Simulation summary

BaMo2TeO9 [P21] was studied in r2SCAN (remark: signs depend on the cell's orientation), where its linear electro-optic coefficient r63 equals 1.81 pm/V and its linear electro-optic coefficient r41 equals -1.26 pm/V.
orthorhombic zirconium tungstate [Pmn2₁] was studied in r2SCAN (remark: signs depend on the cell's orientation), where its linear electro-optic coefficient r33 equals 2.88 pm/V, its linear electro-optic coefficient r23 equals 2.42 pm/V, its linear electro-optic coefficient r42 equals 1.55 pm/V, its linear electro-optic coefficient r13 equals 0.80 pm/V and its linear electro-optic coefficient r51 equals 0.66 pm/V.
orthorhombic MgS₂Zn [Pna2₁] was studied in r2SCAN (remark: signs depend on the cell's orientation), where its linear electro-optic coefficient r33 equals -0.42 pm/V, its linear electro-optic coefficient r42 equals 0.35 pm/V, its linear electro-optic coefficient r51 equals 0.31 pm/V, its linear electro-optic coefficient r13 equals 0.30 pm/V and its linear electro-optic coefficient r23 equals 0.28 pm/V.
Within r2SCAN, cubic N₁₂P₆SZn₄ [I-43m] (remark: signs depend on the cell's orientation) is found to have a linear electro-optic coefficient r41 of -0.81 pm/V.
CaAu2F8 [I422] was studied in r2SCAN (remark: signs depend on the cell's orientation), where its linear electro-optic coefficient r41 equals -0.73 pm/V.
Within r2SCAN and r2SCAN+rVV10, W2MoS6 [P3m1] (remark: signs depend on the cell's orientation) is found to have a linear electro-optic coefficient r51 of 0.04 pm/V, a linear electro-optic coefficient r22 of 0.03 pm/V, a linear electro-optic coefficient r33 of -0.02 pm/V and a linear electro-optic coefficient r13 of 0.02 pm/V.
tetragonal germanium ditelluride [I-42d] was studied in r2SCAN and r2SCAN+rVV10 (remark: signs depend on the cell's orientation), where its linear electro-optic coefficient r41 equals -15.4 pm/V and its linear electro-optic coefficient r63 equals -10.2 pm/V.
monoclinic aluminium selenide [Cc] was studied in r2SCAN and r2SCAN+rVV10 (remark: signs depend on the cell's orientation), where its linear electro-optic coefficient r13 equals 0.98 pm/V, its linear electro-optic coefficient r51 equals 0.83 pm/V, its linear electro-optic coefficient r53 equals -0.22 pm/V and its linear electro-optic coefficient r31 equals 0.03 pm/V.